DFT results

Mo6Nb5Ta (space group Immm) by r2SCAN meta-GGA → bulk elastic modulus 229 GPa
Mg3GeN (space group Pm-3m) by r2SCAN meta-GGA → bulk elastic modulus 87 GPa
InCu5Sc12 (space group Immm) by r2SCAN meta-GGA → bulk elastic modulus 75 GPa
Fe3MnTi4 (space group P4/mmm) by r2SCAN meta-GGA → bulk elastic modulus 167 GPa
epsilon-Ti2N by r2SCAN meta-GGA → bulk elastic modulus 217 GPa
Ni4La2AsP3 (space group P-4m2) by r2SCAN meta-GGA → bulk elastic modulus 136 GPa
Pt2Pd2Mn (space group C2/m) by r2SCAN meta-GGA → bulk elastic modulus 196 GPa
Mn2Ta3Ti (space group P4/mmm) by r2SCAN meta-GGA → bulk elastic modulus 209 GPa
In5Co2Zr2Hf2 (space group P2/m) by r2SCAN meta-GGA → bulk elastic modulus 102 GPa
LaKTe2 (space group R-3m) by r²SCAN+rVV10 → bulk elastic modulus 29 GPa
SrMgZr2N4 (space group R-3m) by r2SCAN meta-GGA → bulk elastic modulus 174 GPa
Ni6MnAs (space group P4/mmm) by r2SCAN meta-GGA → bulk elastic modulus 191 GPa
Nb2BaNaO6 (space group P4/mmm) by r2SCAN meta-GGA → bulk elastic modulus 191 GPa
B1 BaO by r²SCAN+rVV10 → bulk elastic modulus 79 GPa; vs expt.: bulk modulus = 66.2 GPa (6-coordinated)
MgZn3Se4 (space group P3m1) by PET-OMat-S (machine-learned potential) → bulk elastic modulus 52 GPa
C14H10CoN6O4 (space group Cc) by r²SCAN+rVV10 → bulk elastic modulus 20 GPa